When TiAlH6 [R-3] is calculated with HSE06 hybrid DFT, the volume of the unit cell (hexagonal axes, Z = 3) is 187.8 Å³ and the volume per atom is 7.825 Å³.
We ran r2SCAN meta-GGA on KGaH₄ [Pnma] and found that its unit-cell volume (24 atoms) is 355.4 Å³ and its volume per atom is 14.81 Å³.